{"compound": "Lu(NO2)2Cl", "space_group": "Pmc21", "system": "no spin", "method": "r²SCAN", "density [g/cm³]": 3.57, "cohesive energy [eV/atom]": 4.50}
{"compound": "α-SnSe", "space_group": "Pnma", "method": "vdW-DF-cx", "density [g/cm³]": 6.26, "lab value": "density = 6.18 g/cm³ (orthorhombic)"}
{"compound": "rhombohedral lanthanum titanium trioxide (LaTiO3)", "space_group": "R-3c", "method": "r²SCAN+U", "density [g/cm³]": 6.22, "energy above competing phases [meV/atom]": 11}
{"compound": "hexagonal GaTa3B4", "space_group": "P-6m2", "method": "r²SCAN", "density [g/cm³]": 12.24, "energy above competing phases [meV/atom]": 62, "cohesive energy [eV/atom]": 7.09, "states at Fermi level [per eV per atom]": 0.27}